a-Hf0.63La0.37O1.815 / r2SCAN+rVV10 (remark: a learned potential made the glass) / electronic dielectric constant 4.27 / static dielectric constant κ 23.0
amorphous Hf37La31Al25Si7 oxide / r2SCAN+rVV10 (remark: a learned potential made the glass) / electronic dielectric constant 3.75 / static dielectric constant κ 17.3